DyGaPt in Pnma, no. 62 by r²SCAN → square root of the mean-square Fermi velocity 0.51 ×10⁶ m/s, Allen–Dynes logarithmically averaged phonon energy 9.4 meV, λ-weighted rms phonon frequency √⟨ω²⟩ 12 meV, EPC constant λ × second moment of the phonon energy ⟨ω²⟩ 76 meV², phonon energy at which the cumulative electron-phonon coupling λ(ω) reaches half its total 9.7 meV, energy of the highest-frequency phonon mode 25 meV